Task: estimate the MACE-MPA-0 (machine-learned potential) result for Mg1 S6 Ta2 [Imm2, no. 44].
Answer: cell volume (Z = 2) 396.4 Å³

Task: estimate the CHGNet 0.3.0 (machine-learned potential) result for Mo1 O9 Te2 [Cmmm, no. 65].
Answer: conventional cell volume (24 atoms) 366.0 Å³

Task: estimate the r²SCAN+rVV10 result for SbCH3Cl2 [Pm, no. 6].
Answer: conventional cell volume (Z = 1) 165.3 Å³

Q: What does r2SCAN give for Bi1 Mg2 O6 Sb1 [R-3, no. 148]?
A: The cell volume V (hexagonal axes) is 378.2 Å³ and the number of atoms in the cell is 30.

Q: What does rigid-ion Morse (force field) give for zinc metasilicate (ZnSiO3) [R3m, no. 160]?
A: The cell volume (hexagonal axes) is 140.7 Å³, the number of formula units Z is 3 and the volume per atom is 9.380 Å³.

Task: estimate the MACE-MPA-0 (machine-learned potential) result for Ni4 P3 S5 [R3, no. 146].
Answer: volume of the conventional unit cell (hexagonal axes) 525.5 Å³, number of atoms in the cell 36 and volume per atom 14.60 Å³

Q: What does r2SCAN give for Ba1 Ge2 Hg1 O6 [P-1, no. 2]?
A: The unit cell volume (Z = 2) is 321.4 Å³.

Task: estimate the PBEsol result for Be2 Se3 Te2 Zn3 [Cm, no. 8].
Answer: conventional cell volume (Z = 2) 442.2 Å³